With optB88-vdW, we obtain for MnP-type nickel monosilicide (space group Pnma) a unit-cell volume (Z = 4) of 99.68 Å³ and a volume per atom of 12.46 Å³.

Calculations on tetragonal WOs2 intermetallic (space group I4/mmm) with DFT (PBE) yield a unit-cell volume (Z = 2) of 89.82 Å³ and a volume per atom of 14.97 Å³.

Calculations on orthorhombic gadolinium yttrium copper oxide Gd3YCu2O8 (space group Amm2) with DFT (PBEsol) yield a unit-cell volume of 346.9 Å³ and a number of atoms in the cell of 28.

With DFT (r2SCAN), we obtain for orthorhombic strontium niobium nitride Sr2NbN3 (space group Cmc21) a unit-cell volume (24 atoms) of 451.0 Å³.

Calculations on Mn2FeSn3 (space group Cmmm) with HSE12s (remark: doubtful) yield a unit-cell volume (12 atoms) of 266.2 Å³ and a volume per atom of 22.19 Å³.

Calculations on monoclinic ordered Ge0.5Si0.5O2 (space group P21/c) with DFT (PBE) yield a unit-cell volume (12 atoms) of 105.9 Å³.

Calculations on tetragonal lanthanum iron germanide LaFe9Ge4 (space group I4/mcm) with DFT (PBE) yield a unit-cell volume of 781.8 Å³ and a number of formula units Z of 4.

With SevenNet-l3i5 (machine-learned potential), we obtain for cubic manganese silicide (space group Pm-3m) a unit-cell volume of 22.37 Å³ and a number of formula units Z of 1.

With hybrid DFT (HSE06), we obtain for cubic lithium calcium aluminum nitride LiCa4Al3N6 (space group Im-3m) a unit-cell volume of 447.2 Å³ and a number of atoms in the cell of 28.

Calculations on beta-Y2Si2O7 (space group C2/m) with DFT (PBEsol) yield a unit-cell volume of 284.3 Å³ and a number of formula units Z of 2.

Calculations on monoclinic CdZn5STe3Se2 (space group Cm) with hybrid DFT (HSE06) yield a unit-cell volume of 631.1 Å³, a number of atoms in the cell of 24 and a volume per atom of 26.30 Å³.

Calculations on fluorite-type magnesium difluoride with WC yield a unit-cell volume (Z = 4) of 122.3 Å³.

With hybrid DFT (HSE06), we obtain for tetragonal Ni2AuZn3 intermetallic (space group P4/mmm) a unit-cell volume of 79.49 Å³ and a number of formula units Z of 1.

Calculations on orthorhombic scandium silicide Sc5Si6 (space group Cmmm) with DFT (r2SCAN) yield a unit-cell volume of 390.7 Å³, a number of atoms in the cell of 22 and a volume per atom of 17.76 Å³.

With DFT (r2SCAN), we obtain for tetragonal La2Cr2O3S2 (space group I4/mmm) (remark: not the ground state) a unit-cell volume of 297.7 Å³, a number of formula units Z of 2 and a volume per atom of 16.54 Å³.

With r2SCAN+rVV10, we obtain for monoclinic potassium neodymium telluride K2Nd18Te21 (space group C2/m) a unit-cell volume of 2772 Å³ and a number of atoms in the cell of 82.

With PBE+D4+U, we obtain for tetragonal gold bismuth oxide AuBiO2 (space group P4mm) a unit-cell volume of 61.57 Å³ and a number of formula units Z of 1.

With TM, we obtain for rhombohedral rhenium triboride (space group R-3m) a unit-cell volume (hexagonal axes) of 215.6 Å³ and a number of atoms in the cell of 24.

Calculations on cubic silver vanadium trioxide (space group Fd-3m) with DFT (PBEsol) yield a unit-cell volume of 956.1 Å³ and a number of formula units Z of 16.

With SevenNet-l3i5 (machine-learned potential), we obtain for trigonal NiZnGaBi intermetallic (space group P3m1) a unit-cell volume of 78.54 Å³ and a number of atoms in the cell of 4.

With DFT (r2SCAN), we obtain for triclinic sodium bismuth copper fluoride Na2BiCuF8 (space group P-1) a unit-cell volume (Z = 1) of 169.6 Å³.

Calculations on zinc-blende ZnSe with DFT (LDA) yield a unit-cell volume (8 atoms) of 173.8 Å³.

With PET-OMat-S (machine-learned potential), we obtain for orthorhombic W4Ta3ReSn4 intermetallic (space group Amm2) a unit-cell volume (Z = 2) of 478.5 Å³ and a volume per atom of 19.94 Å³.

With hybrid DFT (HSE06), we obtain for tetragonal potassium calcium tin oxide K2CaSnO4 (space group I-4) a unit-cell volume (16 atoms) of 312.0 Å³ and a volume per atom of 19.50 Å³.